According to GGA-PBEsol, Ti2VMoC4 [R3m] has a unit cell volume (hexagonal axes, Z = 3) of 231.5 Å³. According to r2SCAN+rVV10, SrPtBe [P213] has a conventional cell volume of 248.5 Å³ and a number of atoms in the cell of 12. At the r²SCAN level, In6Ga3Sn [R32] shows a volume of the conventional unit cell (hexagonal axes) of 747.3 Å³ and a number of atoms in the cell of 30. At the r2SCAN+rVV10 level, ThV2O6 [I4/mmm] shows a cell volume (18 atoms) of 223.6 Å³. At the PET-OMat-S (machine-learned potential) level, InCuNiSn [F-43m] shows a volume of the conventional unit cell of 287.0 Å³ and a number of atoms in the cell of 16. According to GGA-PBEsol, Nb3AlC [Pm-3m] has a unit cell volume (Z = 1) of 77.31 Å³. According to r²SCAN, ordered BeSe0.75S1.25 [P1] has a volume of the conventional unit cell of 230.0 Å³ and a number of atoms in the cell of 12. At the r2SCANh level, LaOBr [P4/nmm] shows a volume of the unit cell (6 atoms) of 130.7 Å³. At the r2SCAN+rVV10 level, C12H16ClN5O2S [P-1] shows a unit-cell volume (74 atoms) of 725.9 Å³. At the r²SCAN level, YbRu2P2 [I4/mmm] shows a cell volume V (Z = 2) of 155.7 Å³. At the PET-MAD-S 1.6 (machine-learned potential) level, SrCaS2 [P4/mmm] shows a volume of the conventional unit cell of 102.2 Å³, a number of atoms in the cell of 4 and a volume per atom of 25.54 Å³. According to GGA-PBE, Si3GeAs4SeO [P1] has a cell volume (10 atoms) of 245.9 Å³ and a volume per atom of 24.59 Å³. At the r²SCAN level, Ta4Ir [I4/m] shows a unit-cell volume (10 atoms) of 171.0 Å³ and a volume per atom of 17.10 Å³. At the GGA-PBEsol level, LaGa6AlN8 [P-42m] shows a unit cell volume (Z = 1) of 196.4 Å³. According to HSE, In5AlAsP5 [R3] has a unit-cell volume (hexagonal axes, Z = 3) of 904.3 Å³. At the r²SCAN level, AgAuF5 [P-1] shows a cell volume V of 107.2 Å³ and a number of formula units Z of 1. At the PET-OMat-S (machine-learned potential) level, Sn2C3Si3 [Cm] shows a volume of the conventional unit cell (16 atoms) of 248.7 Å³ and a volume per atom of 15.55 Å³. At the vdW-DF2 level, Ru [Fm-3m] shows a unit cell volume (4 atoms) of 60.07 Å³. According to BEEF-vdW, BeS [P42/mnm] has a unit-cell volume of 121.8 Å³, a number of formula units Z of 4 and a volume per atom of 15.23 Å³. According to MACE-MPA-0 (machine-learned potential), Sc10Sb3P5Te2 [Amm2] has a unit-cell volume of 892.3 Å³ and a number of atoms in the cell of 40. According to r²SCAN, SnP2S6 [R3] has a unit-cell volume (hexagonal axes, 27 atoms) of 647.5 Å³. According to r²SCAN, Sc4Pt2CuZn [R-3m] has a conventional cell volume (hexagonal axes, 24 atoms) of 422.9 Å³. At the GGA-PBEsol level, TiNbGa2As2 [P4mm] shows a cell volume of 98.94 Å³ and a number of formula units Z of 1. At the MACE-MPA-0 (machine-learned potential) level, CaPbY4O8 [F-43m] shows a unit-cell volume of 930.8 Å³ and a number of formula units Z of 4.